Simulation summary

- CoFe3In3SnO12 (space group #186): r2SCAN+U volume of the conventional unit cell 474.4 Å³, number of atoms in the cell 40
- Zr5Al3C2 (space group #194): r2SCAN volume of the conventional unit cell 362.6 Å³, number of formula units Z 2
- 1T-SiTe2: LDA volume of the conventional unit cell (Z = 1) 77.89 Å³, volume per atom 25.96 Å³
- SiN2 (space group #205): MACE-MPA-0 (machine-learned potential) volume of the conventional unit cell (Z = 4) 88.77 Å³
- CaPtSi2 (space group #194): MACE-MPA-0 (machine-learned potential) volume of the conventional unit cell (Z = 2) 148.8 Å³, volume per atom 18.61 Å³
- LaYO3 (space group #156): LDA volume of the conventional unit cell (5 atoms) 71.74 Å³
- La2PdPtGe2N2 (space group #115): PBEsol volume of the conventional unit cell 137.4 Å³, number of formula units Z 1
- GeSi10C (space group #156): SOGGA volume of the conventional unit cell (12 atoms) 221.4 Å³, volume per atom 18.45 Å³
- NiPtRh2O6 (space group #146): r2SCAN+U volume of the conventional unit cell (hexagonal axes) 317.1 Å³, number of atoms in the cell 30
- K2CdZnF6 (space group #225): r2SCAN volume of the conventional unit cell (40 atoms) 597.3 Å³
- Li5PS (space group P4/mmm): PBEsol+D3(BJ) volume of the conventional unit cell 92.84 Å³, number of formula units Z 1
- MgCdBe4Te6 (space group #156): r2SCAN volume of the conventional unit cell 315.9 Å³, number of formula units Z 1
- Ta4Pd (space group #87): PBEsol volume of the conventional unit cell 170.9 Å³, number of formula units Z 2, volume per atom 17.09 Å³
- FrRb2Ag3Sb2 (space group #166): B1WC volume of the conventional unit cell (hexagonal axes, Z = 3) 814.1 Å³
- BaAl2ZrO6 (space group #155): MACE-MPA-0 (machine-learned potential) volume of the conventional unit cell (hexagonal axes, 30 atoms) 337.3 Å³
- cubic Laves phase ScCo2: PBE volume of the conventional unit cell 327.6 Å³, number of atoms in the cell 24
- Be2GeO4 (space group #58): r2SCAN volume of the conventional unit cell 111.3 Å³, number of atoms in the cell 14
- ZrSeS (space group P3m1): rev-vdW-DF2 volume of the conventional unit cell 71.43 Å³, number of formula units Z 1
- SrCaVMoO6 (space group C2/c): r2SCAN volume of the conventional unit cell 468.4 Å³, number of formula units Z 4, volume per atom 11.71 Å³
- ScCuCo2C (space group #123): HSE06 (remark: doubtful: the cells may be in different spin or electronic states, so their differences needn't come from the stated change) volume of the conventional unit cell (Z = 1) 56.51 Å³
- Pb5SnZnTe7 (space group #160): PBEsol volume of the conventional unit cell (hexagonal axes) 1320 Å³, number of formula units Z 3
- Y2IrNiB2N2 (space group #115): TPSS volume of the conventional unit cell (Z = 1) 96.47 Å³
- BeCd3O4 (space group #121): PET-OMat-S (machine-learned potential) volume of the conventional unit cell (16 atoms) 219.4 Å³
- MgZrSb (space group P4/nmm): r2SCAN volume of the conventional unit cell 139.6 Å³, number of atoms in the cell 6, volume per atom 23.27 Å³